DFT results

Fe1 In1(110) slab (P4/mmm)
functional: r2SCAN
work function Φ: 4.2 eV

Nb4RhPt3 (C2/m), (20-1) surface, ending in half a plane of Pt over Nb, Pt, Nb and Rh
functional: r2SCAN
work function Φ: 4.1 eV

CrB-type HfAl(001) slab
functional: r2SCAN
work function Φ: 3.9 eV

Co1 Pt1 Te4(101) slab (P2/m), outermost layer Te, subsurface Pt
functional: r2SCAN+rVV10
work function Φ: 5.2 eV

Au3 Bi4 Nd3(110) slab (I-43d), outermost layer a half-occupied layer of Bi, subsurface NdAu
functional: r2SCAN+rVV10
work function Φ: 4.3 eV

Al1 Os1(210) slab (Pm-3m)
functional: r2SCAN
work function Φ: 4.5 eV

theta-copper dialuminide(100) slab, outermost layer a half-occupied layer of Al, subsurface Cu
functional: r2SCAN
work function Φ: 4.5 eV

Pd2Sn3 (P63/mmc), (0001) surface
functional: r2SCAN
work function Φ: 4.1 eV

Ca2 Ir1 O6 Y1(010) slab (P2<sub>1</sub>/c), outermost layer O, subsurface O
functional: r2SCAN
work function Φ: 4.5 eV

NaLi2Ag2 (P4/mmm), (100) surface
functional: r2SCAN
work function Φ: 2.6 eV

Au1 Ni1 Pt4(110) slab (P4/mmm), 7.8 Å thick film
functional: HSE06
work function Φ: 5.3 eV

Nb1 O8 Ti1 W2(100) slab (Cmmm), 10.1 Å thick film
functional: MS1
work function Φ: 4.1 eV

P1 Ti3(100) slab (P4<sub>2</sub>/n), outermost layer Ti, subsurface P and Ti
functional: r2SCAN
work function Φ: 3.5 eV

O5 Sr2 Ti2(011) slab (Imma), outermost layer a half-occupied layer of Ti, subsurface O, Sr, TiO<sub>2</sub>, O, Sr and TiO<sub>2</sub>
functional: r2SCAN
work function Φ: 2.5 eV

Al3 Cu1 Ru2(100) slab (P4/nmm), 10.6 Å thick film
functional: HSE12s
work function Φ: 4.9 eV

dihafnium silicide(211) slab (I4/mcm)
functional: r2SCAN
work function Φ: 4.2 eV

CoPd8 (I4/mmm), (301) surface, ending in CoPd8 over CoPd8
functional: r2SCAN
work function Φ: 5.1 eV

S-MgCuAl<sub>2</sub>(100) slab, outermost layer MgCuAl<sub>2</sub>, subsurface MgCuAl<sub>2</sub>
functional: r2SCAN
work function Φ: 4.4 eV

Ag1 Ge2 Pd1 Sr1(112) slab (I-4m2), outermost layer Ge, subsurface SrPdAg
functional: r2SCAN
work function Φ: 3.9 eV

Pb4 S1 Se1 Te2(010) slab (C2/m), 6.6 Å thick film
functional: PBEsol
work function Φ: 4.4 eV

Ba2YbCu3O7 (Pmmm), (011) surface, ending in Ba over Cu
functional: r2SCAN
work function Φ: 2.9 eV

Ti3N2 (R-3c), (01-12) surface
functional: PBEsol
work function Φ: 3.1 eV

Ag1 Pd1 Sc2(331) slab (Fm-3m)
functional: r2SCAN
work function Φ: 3.4 eV

Zr4NbC5 (I4/mmm), (101) surface, ending in Zr over C, Zr, C, Zr, C and Zr
functional: r2SCAN
work function Φ: 3.4 eV